First-principles data

| Formula | Space group | Method | Result |
|---|---|---|---|
| MgCaSrBaSi2O8 | P3m1 | HSE06 | theoretical direct gap E_g^dir 6.68 eV; theoretical fundamental gap including spin–orbit effects 6.63 eV |
| ZrAgLiF6 | P-31c | HSE06 | theoretical direct gap E_g^dir 5.50 eV; theoretical fundamental gap including spin–orbit effects 5.38 eV |
| PdSrO2 | Cmcm | HSE06 | theoretical direct gap E_g^dir 2.77 eV; theoretical fundamental gap including spin–orbit effects 2.40 eV |
| U2Co3O8 | Pnnm | HSE06 | theoretical direct gap E_g^dir 3.70 eV |